| Formula | measured | Functional | Remark | Result |
|---|---|---|---|---|
| junction between Al0.3125Ga0.6875Sb and InAs0.6875Sb0.3125, pseudomorphic on InAs(001) | - | HSE06 + spin-orbit coupling | - | conduction band offset Ec(InAs0.6875Sb0.3125) − Ec(Al0.3125Ga0.6875Sb) -1.122 eV; calculated energy gap of Al0.3125Ga0.6875Sb 0.996 eV |
| junction between GaSb and AlSb, pseudomorphic on AlSb(110) | the interface of GaSb with AlSb: conduction band offset 0.5 eV (in size, superlattice, photoemission), valence band offset 0.4 eV (GaSb's edge is the higher, 300 K) | HSE06 + spin-orbit coupling | - | conduction band offset Ec(AlSb) − Ec(GaSb) 0.608 eV; valence band offset Ev(GaSb) − Ev(AlSb) 0.494 eV; calculated energy gap of GaSb 0.441 eV; calculated energy gap of AlSb 1.54 eV |
| In0.125Ga0.875Sb/AlSb on InAs(001) | - | HSE06 + spin-orbit coupling | - | conduction band offset Ec(AlSb) − Ec(In0.125Ga0.875Sb) 0.462 eV; valence band offset Ev(In0.125Ga0.875Sb) − Ev(AlSb) 0.489 eV; calculated energy gap of In0.125Ga0.875Sb 0.468 eV; calculated energy gap of AlSb 1.42 eV |
| junction between In0.0625Ga0.9375As0.75Sb0.25 and GaAs, pseudomorphic on GaAs(001) | - | HSE06 + spin-orbit coupling | - | conduction band offset Ec(GaAs) − Ec(In0.0625Ga0.9375As0.75Sb0.25) 0.027 eV; valence band offset Ev(In0.0625Ga0.9375As0.75Sb0.25) − Ev(GaAs) 0.415 eV; calculated energy gap of In0.0625Ga0.9375As0.75Sb0.25 0.862 eV; calculated energy gap of GaAs 1.304 eV |
| junction between Al0.375Ga0.625P0.5Sb0.5 and In0.0625Al0.75Ga0.1875As0.5P0.5, pseudomorphic on GaAs(110) | - | HSE06 + spin-orbit coupling | - | conduction band offset Ec(In0.0625Al0.75Ga0.1875As0.5P0.5) − Ec(Al0.375Ga0.625P0.5Sb0.5) 0.079 eV; valence band offset Ev(Al0.375Ga0.625P0.5Sb0.5) − Ev(In0.0625Al0.75Ga0.1875As0.5P0.5) 0.847 eV; calculated energy gap of Al0.375Ga0.625P0.5Sb0.5 1.083 eV; calculated energy gap of In0.0625Al0.75Ga0.1875As0.5P0.5 2.008 eV |
| junction between In0.25Ga0.75As0.25Sb0.75 and Al0.75Ga0.25As0.0625Sb0.9375, pseudomorphic on GaSb(001) | - | HSE06 + spin-orbit coupling | - | conduction band offset Ec(Al0.75Ga0.25As0.0625Sb0.9375) − Ec(In0.25Ga0.75As0.25Sb0.75) 0.811 eV; valence band offset Ev(In0.25Ga0.75As0.25Sb0.75) − Ev(Al0.75Ga0.25As0.0625Sb0.9375) 0.277 eV; calculated energy gap of In0.25Ga0.75As0.25Sb0.75 0.323 eV; calculated energy gap of Al0.75Ga0.25As0.0625Sb0.9375 1.41 eV |
| GaAs0.375P0.625/In0.25Ga0.75As on GaAs(001) | - | HSE06 + spin-orbit coupling | - | conduction band offset Ec(In0.25Ga0.75As) − Ec(GaAs0.375P0.625) -0.456 eV; valence band offset Ev(GaAs0.375P0.625) − Ev(In0.25Ga0.75As) -0.276 eV; calculated energy gap of GaAs0.375P0.625 1.68 eV; calculated energy gap of In0.25Ga0.75As 0.950 eV |
| junction between Cd0.9375Mg0.0625S and InAs0.1875P0.8125, pseudomorphic on InP(110) | - | HSE06 + spin-orbit coupling | this method failed a lab check: barrier for electrons | conduction band offset Ec(InAs0.1875P0.8125) − Ec(Cd0.9375Mg0.0625S) 0.097 eV |
| LaScO3/BaTiO3 on LaScO3(001) | - | a dielectric-dependent hybrid + spin-orbit coupling | this method failed a lab check: barrier for electrons | conduction band offset Ec(BaTiO3) − Ec(LaScO3) -2.723 eV |
| junction between In0.0625Al0.9375P and In0.375Al0.25Ga0.375P, pseudomorphic on AlP0.875Sb0.125(001) | - | HSE06 + spin-orbit coupling | - | conduction band offset Ec(In0.375Al0.25Ga0.375P) − Ec(In0.0625Al0.9375P) 0.425 eV; valence band offset Ev(In0.0625Al0.9375P) − Ev(In0.375Al0.25Ga0.375P) -0.392 eV; calculated energy gap of In0.0625Al0.9375P 2.117 eV; calculated energy gap of In0.375Al0.25Ga0.375P 2.150 eV |
| junction between β-Al0.75In0.5Ga0.75O3 and β-Al0.5In0.25Ga1.25O3, pseudomorphic on β-Ga2O3(001) | - | a dielectric-dependent hybrid + spin-orbit coupling | - | conduction band offset Ec(β-Al0.5In0.25Ga1.25O3) − Ec(β-Al0.75In0.5Ga0.75O3) 0.117 eV; calculated energy gap of β-Al0.75In0.5Ga0.75O3 4.990 eV; calculated energy gap of β-Al0.5In0.25Ga1.25O3 5.159 eV |
| junction between In0.0625Al0.9375As and Ge, pseudomorphic on GaAs(110) | - | HSE06 + spin-orbit coupling | this method failed a lab check: barrier for electrons | conduction band offset Ec(Ge) − Ec(In0.0625Al0.9375As) -0.030 eV |
| junction between β-Al0.25Ga1.75O3 and β-Ga2O3, pseudomorphic on β-Al0.5In0.25Ga1.25O3(010) | - | a dielectric-dependent hybrid + spin-orbit coupling | - | conduction band offset Ec(β-Ga2O3) − Ec(β-Al0.25Ga1.75O3) -0.225 eV; calculated energy gap of β-Al0.25Ga1.75O3 5.19 eV; calculated energy gap of β-Ga2O3 4.99 eV |
| junction between Si0.125Ge0.875 and Al0.375Ga0.625As0.5625P0.4375, pseudomorphic on Ge(110) | - | HSE06 + spin-orbit coupling | this method failed a lab check: barrier for electrons | conduction band offset Ec(Al0.375Ga0.625As0.5625P0.4375) − Ec(Si0.125Ge0.875) 0.308 eV |
| junction between AlN and Al0.8125Ga0.1875N, pseudomorphic on AlN(0001) | - | HSE06 + spin-orbit coupling | - | conduction band offset Ec(Al0.8125Ga0.1875N) − Ec(AlN) -0.369 eV; calculated energy gap of AlN 5.636 eV; calculated energy gap of Al0.8125Ga0.1875N 5.180 eV |
| junction between GaAs and Al0.5Ga0.5As0.875Sb0.125, pseudomorphic on GaAs(001) | - | HSE06 + spin-orbit coupling | - | conduction band offset Ec(Al0.5Ga0.5As0.875Sb0.125) − Ec(GaAs) 0.318 eV; valence band offset Ev(GaAs) − Ev(Al0.5Ga0.5As0.875Sb0.125) 0.040 eV; calculated energy gap of GaAs 1.304 eV; calculated energy gap of Al0.5Ga0.5As0.875Sb0.125 1.662 eV |